Calculated properties

| Crystal | System | Functional | Remark | Result |
|---|---|---|---|---|
| amorphous Hf<sub>16.67</sub>O<sub>66.67</sub>Si<sub>16.67</sub> | hafnium-site niobium, average over sites | HSE06 | this method missed its lab check; a learned potential made the glass | E<sub>t</sub> − E<sub>V</sub>, vertical transition +1 → 0 5.12 eV; vertical CTL (+1 → 0) depth from the CBM 0.82 eV; E<sub>t</sub> − E<sub>V</sub>, vertical transition 0 → +1 2.45 eV; vertical CTL (0 → +1) depth from the CBM 3.49 eV; E<sub>t</sub> − E<sub>V</sub>, vertical transition -1 → 0 3.55 eV; vertical CTL (-1 → 0) depth from the CBM 2.38 eV |
| amorphous HfAl2O5 | La on Hf's site, mean over sites | HSE06 | this method missed its lab check; a learned potential made the glass; only 1 of 6 sites gave a value | E<sub>t</sub> − E<sub>V</sub>, vertical transition -1 → 0 0.05 eV; vertical CTL (-1 → 0) depth from the CBM 5.46 eV |
| amorphous MgAl2O4 | Te on Al's site, mean over sites | HSE06 | this method missed its lab check; a learned potential made the glass | E<sub>t</sub> − E<sub>V</sub>, vertical transition +3 → +2 3.61 eV; vertical CTL (+3 → +2) depth from the CBM 1.57 eV; E<sub>t</sub> − E<sub>V</sub>, vertical transition +2 → +1 2.70 eV; vertical CTL (+2 → +1) depth from the CBM 2.48 eV; E<sub>t</sub> − E<sub>V</sub>, vertical transition 0 → +1 1.56 eV; vertical CTL (0 → +1) depth from the CBM 3.61 eV |
| amorphous La2O3 | interstitial C, mean over sites | HSE06 | this method missed its lab check; a learned potential made the glass | E<sub>t</sub> − E<sub>V</sub>, vertical transition -3 → -4 4.44 eV; vertical CTL (-3 → -4) depth from the CBM 0.35 eV; E<sub>t</sub> − E<sub>V</sub>, vertical transition -4 → -3 2.84 eV; vertical CTL (-4 → -3) depth from the CBM 1.95 eV |